{"formula": "Ni2PdFe2Mn", "sg": "Pmmm, no. 47", "xc": "r²SCAN", "total spin moment [μB per formula unit]": 0.00}